DFT results

Calculations on Mo2NbTi2 (space group R-3m) with r2SCAN yield a real dielectric function ε1(633 nm) of -1.2 and an ε″(633 nm) of 25.